First-principles data

crystal & symmetry & case & method & remark & result \\
\hline
glassy Si–C (92 at.% Si and 8 at.% C, ρ = 2.266 g/cm³) & - & - & r²SCAN with HSE06's shift & a learned potential made the glass; this method failed a lab check: refractive index & refractive index at 633 nm 4.156 \\
ordered Ba0.5Sr0.5Ag2GeSi & Amm2, #38 & +1.5% biaxial strain in the (001) plane & r2SCAN & - & lowest optical phonon frequency at Γ (imaginary shown as negative) 45.41 cm⁻¹ \\
Co6Ir3Rh & P3m1, #156 & - & mTASK & - & magnetic moment 1.39 μ_B/atom \\
CoF3Na (100) surface & Pnma, #62 & 11.2 Å film & PET-OMat-S (machine-learned potential) & not the ground state & E_surf 0.54 J/m2 \\
CrSi2 & Fddd & +2% biaxial strain in the (001) plane & PET-OMat-S (machine-learned potential) & - & lowest optical phonon frequency at Γ (imaginary shown as negative) 177.9 cm⁻¹ \\
Ba2Bi2Zn & Ibam, #72 & Al atom occupying a Zn lattice site, in the growth that favours it most & r²SCAN+rVV10 with HSE06 band edges & - & formation energy (E_F = E_g/2) 0.28 eV \\
KGd(CO3)2 & C2/c & - & r2SCAN & - & bulk modulus B 57 GPa \\
Al4Ga3P7 & R3m, #160 & on the lattice of Ga3Al4As7 & r2SCAN & - & calculated band gap 1.79 eV \\
CoMnTeO6 & P42nm & - & r²SCAN+U & - & absolute local spin moment on Co including SOC 2.52 Bohr magnetons; absolute local spin moment on Mn including SOC 2.81 Bohr magnetons; net μ_spin (SOC) 6.00 μB per formula unit \\
w-AlN & - & complex of a C atom occupying a N lattice site and a Sc atom occupying an Al lattice site & HSE06 & - & charge-state transition level (3+/0) referenced to the VBM 0.50 eV; charge-state transition level (3+/0) under the CBM 5.10 eV; charge-state transition level (0/-) referenced to the VBM 2.18 eV; charge-state transition level (0/-) under the CBM 3.42 eV \\
CaO6V2Y & Pc, #7 & - & r²SCAN+U & - & effective electron mass in the b direction 2.3 mₑ; m_e* along a 2.6 mₑ \\
CaI6Li2Mg & R3, #146 & - & PBEsol & - & directional harmonic mean hole mass ⟨1/m_h*⟩⁻¹ 0.697 mₑ \\
In2Pa2S5 & Cmce & - & r²SCAN+rVV10 & - & mean Bader atomic volume of indium 28.2 Å3; mean Bader atomic volume of protactinium 18.8 Å3; mean Bader atomic volume of sulfur 25.2 Å3 \\
Ag2Bi2O3 & P1, #1 & - & r²SCAN+rVV10 & - & magnetic moment 0.00 μ_B/atom \\
Ge2LaRh & Cmcm, #63 & - & r2SCAN & - & plasma frequency along the a axis 5.1 eV; plasma energy ħω_p in the b direction 2.6 eV; c-axis plasma frequency 5.6 eV \\
Cd2K2PbTe4 & C2/m, #12 & - & HSE06 & - & calculated band gap 1.74 eV \\
Ca(110)/Ti2O3(01-12) interface, fit 2 & - & - & r²SCAN+rVV10 & - & work of separation 1.56 J/m2; shortest interatomic distance across the interface 2.19 angstrom; contact potential difference (CPD) 0.0354 eV \\
Mo4ScTi & F-43m, #216 & on the lattice of ScHfMo4 & PBEsol & - & electron-phonon mass enhancement parameter λ 0.379; electronic MFP λ_e (T = 300 K) 6.030 nm \\
SnPtS2Se2 & Cm & sheet, 4 layers & HSE06+D3 & doubtful & valence band maximum below the vacuum level 4.96 eV \\
GeMnV & Pnma, #62 & - & r2SCAN & - & modulus of elasticity in shear 50.3 GPa; E-modulus 127 GPa; Poisson ratio 0.27; density 6.93 g/cc; incompressibility K 88.5 GPa; universal elastic anisotropy index 6.4 \\
CuNi4Sc & F-43m, #216 & - & LDA & - & enthalpy of formation -0.34 eV atom⁻¹ \\
Au3GeSr2 & Pmm2, #25 & - & r2SCAN & - & resistivity × MFP, worst axis 24.9 ×10⁻¹⁶ Ω m² \\
FNbO & P-1, #2 & no spin & r2SCAN & - & enthalpy of formation -2.77 eV atom⁻¹ \\
PtSn2Y & P4/nmm, #129 & - & r2SCAN & - & reflectance (λ = 450 nm) 49 %; reflectance (λ = 550 nm) 53 %; reflectance (λ = 633 nm) 53 %; reflectance (λ = 650 nm) 53 % \\
AlAuTe2 & Ibam, #72 & Si atom occupying an Al lattice site & r²SCAN+rVV10 with HSE06 band edges & - & charge-state transition level (+/0) referenced to the VBM 1.18 eV; charge-state transition level (+/0) under the CBM 0.23 eV \\
H6K2N3Na & P42/m, #84 & holes & HSE06 with spin–orbit coupling & The holes are so heavy that they may hop rather than move in bands, which the calculation assumes & (PF/τ)_max (600 K) 4.2 ×10¹⁰ W/(m K² s); (PF/τ)_max (900 K) 4.4 ×10¹⁰ W/(m K² s) \\
purple plague (Al2Au) & - & Rh atom occupying an Al lattice site, 1 in 32 & PBEsol & doubtful & D(E) averaged from about 0.4 eV below to about 0.4 eV above E_F 0.348 states/eV per atom \\
C18H10F2N2O4 & P-1, #2 & - & r²SCAN+rVV10 & - & number of 2p electrons per nitrogen atom in filled states 3.5; normalized first moment of the occupied N 2p projected density of states about the VBM -4.86 eV; number of 2p electrons per fluorine atom in filled states 5.2; normalized first moment of the occupied F 2p projected density of states about the VBM -6.33 eV \\
C8H18O12U & P-1 & - & r2SCAN & - & r²SCAN energy gap without spin-orbit interaction 2.74 eV \\
Cs3La2NpS6 & C2/m, #12 & - & r²SCAN+rVV10 & - & number of 5p electrons per cesium atom in filled states 6.0; normalized first moment of the occupied Cs 5p projected density of states about the VBM -9.20 eV; number of 5d electrons per lanthanum atom in filled states 1.7; number of 4f electrons per lanthanum atom in filled states 0.2; normalized first moment of the occupied La 4f projected density of states about the VBM -2.11 eV; number of 6d electrons per neptunium atom in filled states 1.9 \\
cubic double perovskite BiF6KRb2 & - & free carriers (electrons) & HSE06 with spin–orbit coupling & The electrons are so heavy that they may hop rather than move in bands, which the calculation assumes & thermopower at 900 K for a doping level of 1e+18 cm⁻³ -795 μV/K; thermopower at 900 K for a doping level of 1e+19 cm⁻³ -596 μV/K; thermopower at 900 K for a doping level of 1e+20 cm⁻³ -397 μV/K; thermopower at 900 K for a doping level of 1e+21 cm⁻³ -191 μV/K \\
CuNi3Pd & Cmcm, #63 & - & MACE-MPA-0 (machine-learned potential) & - & Voigt–Reuss–Hill shear modulus 75.14 GPa; Hill-averaged Young's modulus 196.8 GPa; highest Γ-point phonon frequency of the simulation cell 240.9 cm⁻¹; mixing enthalpy with respect to I4/mmm Pd4Cu and I4/mmm Ni4Cu 39.75 meV per atom; ν (Hill average) 0.310; polycrystalline longitudinal sound velocity 5.358 km s⁻¹ \\